formula & symmetry & lab value & method & electrical resistivity at 300 K [μΩ cm] \\
\hline
GeRu₂Si & P4/mmm, no. 123 & - & GGA-PBEsol & 5.0 \\
Ru2Ti3 & I4/mmm & - & GGA-PBEsol & 11.0 \\
hafnium & P6/mmm, no. 191 & Hf (P63/mmc): resistivity = 32.2 μΩ cm (293 K) & r²SCAN & 35.7 \\
intermetallic CaMg₂Pt₂ & P4/mmm, no. 123 & - & GGA-PBEsol & 7.5 \\